Calculated properties

Compound; Symmetry; Method; Result
AgSn5Sb4; I4/mmm; r2SCAN+rVV10; "conventional cell volume 549.6 Å³; number of formula units Z 2; volume per atom 27.48 Å³"
B2H2S3; P-1; r2SCAN+D4; cell volume V (14 atoms) 217.7 Å³